Simulation summary

Q: What does DFT-r2SCAN give for a neutral Zn vacancy in chalcopyrite ZnSiP2 [I-42d] (Zn-rich)?
A: The unrelaxed formation energy is 3.74 eV.

Task: estimate the DFT-r2SCAN result for orthorhombic Ag₃RhLa₄ [#25] (-0.75% biaxial strain in the (100) plane).
Answer: longest distance from La to its first shell of neighbours 3.400 Å and strain normal to the (100) plane 1.003 %

Q: What does r2SCAN shifted to the HSE06 gap give for tetragonal SnMgAg₂S₄ [#111]?
A: The refractive index at long wavelengths is 2.38, the electronic permittivity is 5.69, the refractive index at 589 nm is 2.59, the birefringence at long wavelengths is 0.099, the birefringence at 589 nm is 0.299 and the onset of direct absorption at 1 per μm is 1.62 eV.

Q: What does rVV10 give for a sheet of ScOBr [Pmmn] (1 layer)?
A: The surface ionization energy is 7.3 eV.

Q: What does DFT-r2SCAN give for trigonal Ta₂V [#164]?
A: The density of states within about 0.2 eV of the Fermi level is 1.460 states/eV per atom, the mean Fermi velocity is 3.333 10⁵ m/s, the Drude plasma energy (mean over directions) is 6.388 eV, the Drude plasma energy (in the basal plane) is 6.172 eV, the Drude plasma energy (along c) is 6.799 eV and the resistivity times mean free path, ρλ (mean over directions) is 5.623 10⁻¹⁶ Ω m².

Q: What does r2SCAN+U+rVV10 give for TlYFeCl6 [C2]?
A: The electron effective mass is 12.00 electron masses.

Task: estimate the DFT-HSE06 result for monoclinic CrBaSeO₆ [#5].
Answer: electronic permittivity 3.86, refractive index 1.96, birefringence 0.315, reflectance below the gap 0.106 and electronic polarisability 14.4 Å³ per formula unit

Task: estimate the r2SCAN+rVV10 result for rhombohedral Sc₂GeI₂ [#166].
Answer: energy above hull 0.0 meV/atom, cohesive energy 4.34 eV/atom, density 4.90 g/cm³ and formation energy with spin-orbit coupling -1.246 eV/atom

Task: estimate the DFT-r2SCAN result for orthorhombic RuNa₂H₆ [#63].
Answer: electron mass (along c) 0.32 m_e, electron mass (along a) 0.81 m_e and electron mass (along b) 10 m_e

Task: estimate the DFT-r2SCAN result for cubic RhMoTa₂ [#225].
Answer: shear modulus 105 GPa, Young's modulus 276 GPa, Poisson ratio 0.32, density 14.4 g/cm³, hydrostatic bulk modulus 250 GPa and universal anisotropy index 0.02

Task: estimate the DFT-r2SCAN result for tetragonal Ga₅AgS₈ [#111] (remark: signs depend on the cell's orientation).
Answer: piezoelectric strain coefficient (d14) -5.6 pC/N and piezoelectric strain coefficient (d36) -2.6 pC/N

Q: What does RPA@r2SCAN give for HfNiCuAl [P-3m1]?
A: The formation energy is -0.5 eV per atom.

Task: estimate the DFT-r2SCAN result for SrHfN2 [P4/nmm] (on the lattice of BaHfN2).
Answer: lowest optical phonon at the zone centre (negative if imaginary) 51.20 cm⁻¹, mean electronic relative permittivity 5.930 and long-wavelength refractive index (mean over directions) 2.435

Task: estimate the DFT-r2SCAN result for Fe replacing Ni (Fe_Ni) in hexagonal perovskite barium nickelate (1 in 6).
Answer: lattice constant a 5.654 Å, lattice constant c 4.777 Å, mean distance from the doped site to its 6 nearest neighbours 1.869 Å and change in volume per atom 0.124 %

Task: estimate the PET-OMat-S+D3(BJ) (machine-learned potential) result for tetragonal TaLiNa₂S₄ [#111] (-2% uniaxial strain along [100]).
Answer: volume 33 Å³ per atom

Task: estimate the DFT-HSE06 result for the H interstitial (Hᵢ) in orthorhombic CdSbS₂Cl [#62].
Answer: transition level above valence band (+1/-1) 1.79 eV and transition level below conduction band (+1/-1) 0.61 eV

Q: What does r2SCAN+rVV10 give for a self-localized hole in trigonal InSiTe₃ [#162] (remark: no self-trapped carrier was found)?
A: The trapping energy is 0.00 eV.

Task: estimate the DFT-HSE06 result for orthorhombic Cr₂S₂ICl [#25].
Answer: calculated least direct gap 1.43 eV and calculated band gap with spin-orbit coupling 1.29 eV

Task: estimate the r2SCAN+rVV10 result for monoclinic Rh₂Ba₈F [#12].
Answer: field gradient Vzz (Rh) -4.51 ×10²¹ V/m², field gradient's asymmetry (Rh) 0.87, field gradient Vzz (F) 0.49 ×10²¹ V/m² and field gradient's asymmetry (F) 0.93

Q: What does DFT-PBEsol give for monoclinic Zr₂GeSi₂ [#15]?
A: The calculated band gap is 0.0 eV.

Q: What does DFT-r2SCAN give for orthorhombic AlZr₃ [#59]?
A: The electrons per atom (filled shells, Zr 4d) is 3.1, the band centre from the Fermi level (filled shells, Zr 4d) is -1.47 eV, the electrons per atom (filled shells, Al 3p) is 2.4 and the band centre from the Fermi level (filled shells, Al 3p) is -2.27 eV.

Task: estimate the r2SCAN+U result for trigonal CrSrLiF₆ [#149].
Answer: site moments (Cr) 2.41 μB

Q: What does DFT-r2SCAN give for PrAuSbAs [P4/nmm] (remark: 4f levels left out)?
A: The calculated band gap is 0.0 eV.

Task: estimate the DFT-r2SCAN result for YPtGa5 [P4/mmm].
Answer: field gradient Vzz (Y) -0.61 ×10²¹ V/m² and field gradient's asymmetry (Y) 0.00